LaAgTe2 [P-42_1m] by a learned potential, harmonic, at constant volume, on a structure that the potential relaxed and DFT didn't → harmonic phonon heat capacity at 298 K calculated with a machine-learned potential 98.0 J/(mol K)
BiK3O4 [Pmn2_1] by a learned potential, harmonic, at constant volume, on a structure that the potential relaxed and DFT didn't → harmonic phonon heat capacity at 298 K calculated with a machine-learned potential 172.8 J/(mol K)
Sr3Ir2O9 [P1] by PET-OMat, harmonic, at constant volume, on a structure that the potential relaxed and DFT didn't → harmonic phonon heat capacity at 298 K calculated with a machine-learned potential 287 J/(mol K)
InCdAcO4 [Pnma] by PET-MAD, harmonic, at constant volume, on a structure that the potential relaxed and DFT didn't → harmonic phonon heat capacity at 298 K calculated with a machine-learned potential 148.4 J/(mol K)
GaAgSe2 [P-4m2], element: Ag by a learned potential, harmonic, at constant volume, on a structure that the potential relaxed and DFT didn't → harmonic phonon heat capacity at 298 K calculated with a machine-learned potential 94.8 J/(mol K)
TiSiTe [P4/nmm] by a learned potential, harmonic, at constant volume, on a structure that the potential relaxed and DFT didn't → harmonic phonon heat capacity at 298 K calculated with a machine-learned potential 67.5 J/(mol K)
Sn3CuRe6As11 [R3m], element: Sn by a learned potential, harmonic, at constant volume, on a structure that the potential relaxed and DFT didn't → harmonic phonon heat capacity at 298 K calculated with a machine-learned potential 491 J/(mol K)
RhNaCs2F6 [Fm-3m] by a learned potential, harmonic, at constant volume, on a structure that the potential relaxed and DFT didn't → harmonic phonon heat capacity at 298 K calculated with a machine-learned potential 218 J/(mol K)
ScBO3 [C2/c] by a learned potential, harmonic, at constant volume, on a structure that the potential relaxed and DFT didn't → harmonic phonon heat capacity at 298 K calculated with a machine-learned potential 74.5 J/(mol K)
CaSO4 [I4_1/amd] by a learned potential, harmonic, at constant volume, on a structure that the potential relaxed and DFT didn't → harmonic phonon heat capacity at 298 K calculated with a machine-learned potential 96.0 J/(mol K) [experiment: CaSO4 (Cmcm): heat capacity = 99.7 J/(mol K) (298.15 K)]
PdAgRb3O4 [Cmcm] by a learned potential, harmonic, at constant volume, on a structure that the potential relaxed and DFT didn't → harmonic phonon heat capacity at 298 K calculated with a machine-learned potential 190.8 J/(mol K)
Al2Zn2CuIr3 [P4/mmm], element: Cu by PET-OMAD, harmonic, at constant volume, on a structure that the potential relaxed and DFT didn't → harmonic phonon heat capacity at 298 K calculated with a machine-learned potential 184.0 J/(mol K)
Pt2KTe2 [R-3m], element: Te by a learned potential, harmonic, at constant volume, on a structure that the potential relaxed and DFT didn't → harmonic phonon heat capacity at 298 K calculated with a machine-learned potential 120.5 J/(mol K)
Sc3Mg2In [P-3m1], element: Mg by a learned potential, harmonic, at constant volume, on a structure that the potential relaxed and DFT didn't → harmonic phonon heat capacity at 298 K calculated with a machine-learned potential 139.8 J/(mol K)
NiK2P2 [Cmcm] by a learned potential, harmonic, at constant volume, on a structure that the potential relaxed and DFT didn't → harmonic phonon heat capacity at 298 K calculated with a machine-learned potential 115.0 J/(mol K)
KLiCdS2 [R3m] by a learned potential, harmonic, at constant volume, on a structure that the potential relaxed and DFT didn't → harmonic phonon heat capacity at 298 K calculated with a machine-learned potential 114.0 J/(mol K)